compound & symmetry & functional & B0 (RPA) [GPa] \\
\hline
Mg2SeS & P-4m2, No. 115 & the RPA on the bulk modulus (on r²SCAN's orbitals) & 56.3 \\
Nb3N2 & Immm, No. 71 & the RPA on the bulk modulus (on r²SCAN's orbitals) & 276 \\